| Crystal | Space group | Functional | Result |
|---|---|---|---|
| orthorhombic ZnTa2O6 | - | Boltzmann equation in the hybrid HSE06 | relative coherence contribution to the lattice thermal conductivity at 300 K (BTE, HSE06) 20.05 %; anisotropy factor κ_lat(max)/κ_lat(min) at T = 300 K from the BTE with the HSE06 hybrid functional 1.65; κL along the lowest-κL direction (HSE06, 300 K) 2.36 W/(m K); mean frequency-normalised phonon linewidth at 300 K from HSE06 Boltzmann transport 2.94 %; average κL at 300 K (HSE06, BTE) 3.12 W/(m K) |
| Na3Cu2FeO6 | C2/m | Boltzmann equation in the hybrid HSE06 | relative coherence contribution to the lattice thermal conductivity at 300 K (BTE, HSE06) 4.34 %; mean fractional phonon linewidth ⟨Γ/ω⟩ at T = 300 K from HSE06 1.5 % |